Calculations on K incorporated on the Ga sublattice (K_Ga) in GaN with DD-RSH-CAM yield a no-phonon line energy for electron trapping by the defect in charge state 0 of 1.90 eV and a mean phonon energy Eph for capture of an electron by the 0 charge state of 51 meV. Calculations on Mo in an interstitial position (Mo_i) in tetragonal ZrO2 with r2SCAN with HSE06 band edges (remark: further charges may be stable) yield a no-phonon line energy for electron trapping by the defect in charge state +3 of 3.06 eV, a Franck–Condon shift for electron capture at charge +3 of 0.75 eV, a mean phonon energy Eph for capture of an electron by the +3 charge state of 61 meV, a lower bound on the Huang–Rhys factor S for electron capture in charge state +3 of 12.3, a classical barrier for electron capture by multiphonon emission at a center of charge +3 of 1.76 eV and an emission peak energy for radiative electron capture in charge state +3 of 2.30 eV. Calculations on a vacancy on the Ta sublattice (V_Ta) in Ag2Ta4O11 (space group R-3c, No. 167) (6b site (0, 0, 0)) with r2SCAN with HSE06 band edges yield a no-phonon line energy for electron trapping by the defect in charge state -4 of 2.56 eV, a Franck–Condon shift for electron capture at charge -4 of 0.81 eV, a mean phonon energy Eph for capture of an electron by the -4 charge state of 64 meV, a lower bound on the Huang–Rhys factor S for electron capture in charge state -4 of 12.6, a classical barrier for electron capture by multiphonon emission at a center of charge -4 of 0.95 eV and an emission peak energy for radiative electron capture in charge state -4 of 1.75 eV. With r2SCAN with HSE06 band edges, we obtain for a native Ba interstitial (Ba_i) in hexagonal BaAl2O4 (space group P63, No. 173) (remark: further charges may be stable) a ZPL for capture of a valence-band hole (initial charge state +1) of 5.12 eV, a lattice relaxation energy for hole capture by the +1 charge state of 1.05 eV, a ⟨ħω⟩ (h⁺ capture, initial q = +1) of 55 meV, a lower bound to the Huang-Rhys S factor for hole capture at a centre in charge state +1 of 18.9, a classical hole capture barrier from the configuration coordinate diagram (initial charge +1) of 3.97 eV and an emission maximum assuming radiative hole capture by a center of charge +1 of 4.07 eV. With r2SCAN+rVV10 with HSE06 band edges, we obtain for Zr incorporated on the Pr sublattice (Zr_Pr) in NaPrTe2 (space group Fd-3m, No. 227) (remark: further charges may be stable) a ZPL for capture of a valence-band hole (initial charge state 0) of 1.36 eV, a lattice relaxation energy for hole capture by the 0 charge state of 0.23 eV, a ⟨ħω⟩ (h⁺ capture, initial q = 0) of 16 meV, a lower bound to the Huang-Rhys S factor for hole capture at a centre in charge state 0 of 14.1, a classical hole capture barrier from the configuration coordinate diagram (initial charge 0) of 1.42 eV and an emission maximum assuming radiative hole capture by a center of charge 0 of 1.13 eV. With r2SCAN+rVV10 with HSE06 band edges, we obtain for Mn incorporated on the Si sublattice (Mn_Si) in SiSe2 (space group I4/mcm, No. 140) (remark: further charges may be stable) a no-phonon line energy for electron trapping by the defect in charge state 0 of 1.41 eV, a Franck–Condon shift for electron capture at charge 0 of 0.43 eV, a mean phonon energy Eph for capture of an electron by the 0 charge state of 24 meV, a lower bound on the Huang–Rhys factor S for electron capture in charge state 0 of 17.9, a classical barrier for electron capture by multiphonon emission at a center of charge 0 of 0.54 eV and an emission peak energy for radiative electron capture in charge state 0 of 0.97 eV. With r2SCAN with HSE06 band edges, we obtain for N incorporated on the Si sublattice (N_Si) in MnAlSi (space group I4mm, No. 107) (remark: further charges may be stable) a no-phonon line energy for electron trapping by the defect in charge state +1 of 1.05 eV, a Franck–Condon shift for electron capture at charge +1 of 0.09 eV, an emission peak energy for radiative electron capture in charge state +1 of 0.95 eV and an emission FWHM at 300 K for electron capture in charge state +1 of 0.16 eV. Calculations on a vacancy on the B sublattice (V_B) in Ba2MgB6O12 (space group R-3, No. 148) with r2SCAN with HSE06 band edges yield a no-phonon line energy for electron trapping by the defect in charge state -1 of 3.79 eV, a Franck–Condon shift for electron capture at charge -1 of 4.36 eV, a mean phonon energy Eph for capture of an electron by the -1 charge state of 47 meV, a lower bound on the Huang–Rhys factor S for electron capture in charge state -1 of 92.9 and a classical barrier for electron capture by multiphonon emission at a center of charge -1 of 0.02 eV. With r2SCAN with HSE06 band edges, we obtain for Al incorporated on the Mg sublattice (Al_Mg) in MgMoO4·H2O (space group P-1, No. 2) (remark: further charges may be stable) a ZPL for capture of a valence-band hole (initial charge state 0) of 4.87 eV, a lattice relaxation energy for hole capture by the 0 charge state of 0.49 eV, a ⟨ħω⟩ (h⁺ capture, initial q = 0) of 106 meV, a lower bound to the Huang-Rhys S factor for hole capture at a centre in charge state 0 of 4.7, a classical hole capture barrier from the configuration coordinate diagram (initial charge 0) of 9.71 eV and an emission maximum assuming radiative hole capture by a center of charge 0 of 4.38 eV. Calculations on a vacancy on the La sublattice (V_La) in orthorhombic LaScO3 with r2SCAN with HSE06 band edges yield a no-phonon line energy for electron trapping by the defect in charge state +1 of 4.47 eV, a Franck–Condon shift for electron capture at charge +1 of 3.39 eV, an emission peak energy for radiative electron capture in charge state +1 of 1.08 eV and an emission FWHM at 300 K for electron capture in charge state +1 of 1.03 eV. With r2SCAN+rVV10 with HSE06 band edges, we obtain for a Li antisite on the Hg site (Li_Hg) in CsLiHgS2 (space group Cmme, No. 67) a no-phonon line energy for electron trapping by the defect in charge state 0 of 2.38 eV, a Franck–Condon shift for electron capture at charge 0 of 0.58 eV, a mean phonon energy Eph for capture of an electron by the 0 charge state of 30 meV, a lower bound on the Huang–Rhys factor S for electron capture in charge state 0 of 19.6, a classical barrier for electron capture by multiphonon emission at a center of charge 0 of 1.39 eV and an emission peak energy for radiative electron capture in charge state 0 of 1.80 eV. With r2SCAN with HSE06 band edges, we obtain for Al on La's site in Ruddlesden-Popper SrLa2Al2O7 (space group I4/mmm) a no-phonon line energy for electron trapping by the defect in charge state +1 of 3.48 eV, a Franck–Condon shift for electron capture at charge +1 of 1.21 eV, a mean phonon energy Eph for capture of an electron by the +1 charge state of 49 meV, a lower bound on the Huang–Rhys factor S for electron capture in charge state +1 of 24.7, a classical barrier for electron capture by multiphonon emission at a center of charge +1 of 1.07 eV and an emission peak energy for radiative electron capture in charge state +1 of 2.27 eV. Calculations on Cr incorporated on the Sn sublattice (Cr_Sn) in BaAu2SnS4 (space group C2221, No. 20) with r2SCAN+rVV10 with HSE06 band edges (remark: further charges may be stable) yield a ZPL for capture of a valence-band hole (initial charge state -1) of 0.79 eV, a lattice relaxation energy for hole capture by the -1 charge state of 0.42 eV, a ⟨ħω⟩ (h⁺ capture, initial q = -1) of 20 meV, a lower bound to the Huang-Rhys S factor for hole capture at a centre in charge state -1 of 21.2, a classical hole capture barrier from the configuration coordinate diagram (initial charge -1) of 0.08 eV and an emission maximum assuming radiative hole capture by a center of charge -1 of 0.37 eV. With HSE06, we obtain for a native Ga interstitial (Ga_i) in ordered Ga0.75Al0.25P (space group P-43m, No. 215) (remark: further charges may be stable) a no-phonon line energy for electron trapping by the defect in charge state +2 of 1.67 eV, a Franck–Condon shift for electron capture at charge +2 of 0.18 eV, an emission peak energy for radiative electron capture in charge state +2 of 1.49 eV and an emission FWHM at 300 K for electron capture in charge state +2 of 0.24 eV. Calculations on Co incorporated on the Ag sublattice (Co_Ag) in AgNO3 (space group R3c, No. 161) with r2SCAN with HSE06 band edges (remark: further charges may be stable) yield a ZPL for capture of a valence-band hole (initial charge state 0) of 2.48 eV, a lattice relaxation energy for hole capture by the 0 charge state of 0.44 eV, a ⟨ħω⟩ (h⁺ capture, initial q = 0) of 92 meV, a classical hole capture barrier from the configuration coordinate diagram (initial charge 0) of 2.36 eV, an emission maximum assuming radiative hole capture by a center of charge 0 of 2.04 eV and a FWHM at 300 K of the luminescence from hole capture by a centre of charge 0 of 0.49 eV. With r2SCAN with HSE06 band edges, we obtain for H in an interstitial position (H_i) in IrSiS (space group P21/c, No. 14) (remark: further charges may be stable) a ZPL for capture of a valence-band hole (initial charge state -1) of 1.34 eV, a lattice relaxation energy for hole capture by the -1 charge state of 0.47 eV, a ⟨ħω⟩ (h⁺ capture, initial q = -1) of 31 meV, a lower bound to the Huang-Rhys S factor for hole capture at a centre in charge state -1 of 15.5, a classical hole capture barrier from the configuration coordinate diagram (initial charge -1) of 0.39 eV and an emission maximum assuming radiative hole capture by a center of charge -1 of 0.86 eV. With r2SCAN with HSE06 band edges, we obtain for Mg incorporated on the In sublattice (Mg_In) in calcite-type InBO3 (remark: further charges may be stable) a no-phonon line energy for electron trapping by the defect in charge state 0 of 3.48 eV, a Franck–Condon shift for electron capture at charge 0 of 1.17 eV, a mean phonon energy Eph for capture of an electron by the 0 charge state of 88 meV, a lower bound on the Huang–Rhys factor S for electron capture in charge state 0 of 13.2, a classical barrier for electron capture by multiphonon emission at a center of charge 0 of 1.14 eV and an emission peak energy for radiative electron capture in charge state 0 of 2.31 eV. With r2SCAN+rVV10 with HSE06 band edges, we obtain for O on Sb's site in ZnSiSb2 (space group I-42d) (remark: further charges may be stable) a ZPL for capture of a valence-band hole (initial charge state 0) of 0.63 eV, a lattice relaxation energy for hole capture by the 0 charge state of 0.31 eV, a ⟨ħω⟩ (h⁺ capture, initial q = 0) of 24 meV, a lower bound to the Huang-Rhys S factor for hole capture at a centre in charge state 0 of 12.8, a classical hole capture barrier from the configuration coordinate diagram (initial charge 0) of 0.08 eV and an emission maximum assuming radiative hole capture by a center of charge 0 of 0.32 eV. With r2SCAN with HSE06 band edges, we obtain for Sb incorporated on the Ge sublattice (Sb_Ge) in ordered AgSn0.5Ge0.5S2 (space group Pmn21, No. 31) a no-phonon line energy for electron trapping by the defect in charge state 0 of 1.11 eV, a Franck–Condon shift for electron capture at charge 0 of 0.65 eV, a mean phonon energy Eph for capture of an electron by the 0 charge state of 14 meV, a lower bound on the Huang–Rhys factor S for electron capture in charge state 0 of 44.9, a classical barrier for electron capture by multiphonon emission at a center of charge 0 of 0.08 eV and an emission peak energy for radiative electron capture in charge state 0 of 0.46 eV. With r2SCAN+rVV10 with HSE06 band edges, we obtain for As incorporated on the Ge sublattice (As_Ge) in GeO (space group Pca21, No. 29) (remark: further charges may be stable) a no-phonon line energy for electron trapping by the defect in charge state -2 of 1.43 eV, a Franck–Condon shift for electron capture at charge -2 of 1.34 eV, a mean phonon energy Eph for capture of an electron by the -2 charge state of 30 meV and a classical barrier for electron capture by multiphonon emission at a center of charge -2 of 0.00 eV. Calculations on F on Se's site in CsErZnSe3 (space group Cmcm) (site 8f at 0 0.38 0.56) with r2SCAN+rVV10 with HSE06 band edges yield a ZPL for capture of a valence-band hole (initial charge state -1) of 1.96 eV, a lattice relaxation energy for hole capture by the -1 charge state of 0.88 eV, a ⟨ħω⟩ (h⁺ capture, initial q = -1) of 21 meV, a lower bound to the Huang-Rhys S factor for hole capture at a centre in charge state -1 of 42.4, a classical hole capture barrier from the configuration coordinate diagram (initial charge -1) of 0.33 eV and an emission maximum assuming radiative hole capture by a center of charge -1 of 1.08 eV. Calculations on C incorporated on the N sublattice (C_N) in SrSiN2 (space group P21/c, No. 14) (atomic position 4e: 0.28, 0.73, 0.12) with r2SCAN with HSE06 band edges yield a no-phonon line energy for electron trapping by the defect in charge state 0 of 2.53 eV, a Franck–Condon shift for electron capture at charge 0 of 0.76 eV, a mean phonon energy Eph for capture of an electron by the 0 charge state of 74 meV, a lower bound on the Huang–Rhys factor S for electron capture in charge state 0 of 10.2, a classical barrier for electron capture by multiphonon emission at a center of charge 0 of 1.03 eV and an emission peak energy for radiative electron capture in charge state 0 of 1.77 eV. Calculations on F incorporated on the O sublattice (F_O) in klebelsbergite (Sb4O4(SO4)(OH)2) (site at 0.12 0.49 0.59, multiplicity 4, Wyckoff letter a) with r2SCAN with HSE06 band edges (remark: further charges may be stable) yield a ZPL for capture of a valence-band hole (initial charge state -1) of 2.77 eV, a lattice relaxation energy for hole capture by the -1 charge state of 1.47 eV, a ⟨ħω⟩ (h⁺ capture, initial q = -1) of 41 meV, a classical hole capture barrier from the configuration coordinate diagram (initial charge -1) of 0.28 eV, an emission maximum assuming radiative hole capture by a center of charge -1 of 1.29 eV and a FWHM at 300 K of the luminescence from hole capture by a centre of charge -1 of 0.71 eV. Calculations on O incorporated on the F sublattice (O_F) in orthorhombic YF3 (space group Pnma, No. 62) (4c lattice site at (0.48, 0.25, 0.91) in reduced coordinates) with r2SCAN with HSE06 band edges yield a no-phonon line energy for electron trapping by the defect in charge state 0 of 6.07 eV, a Franck–Condon shift for electron capture at charge 0 of 1.83 eV, a mean phonon energy Eph for capture of an electron by the 0 charge state of 40 meV, a lower bound on the Huang–Rhys factor S for electron capture in charge state 0 of 46.1 and an emission peak energy for radiative electron capture in charge state 0 of 4.24 eV.